First-principles data

TaPbSeS (space group P31m, trigonal) / PET-OMat-S (machine-learned potential) / unit cell volume (12 atoms) 282.7 Å³
Zn2VO(PO4)2 (space group I4cm, tetragonal) / r2SCAN+U / unit cell volume 720.2 Å³ / number of atoms in the cell 56 / volume per atom 12.86 Å³
Ge5C (space group I-4m2) / GFN1-xTB (tight binding) / unit cell volume (12 atoms) 242.7 Å³ / volume per atom 20.22 Å³
wurtzite ZnO (space group P63mc) / rigid-ion Morse (force field) / unit cell volume (4 atoms) 46.52 Å³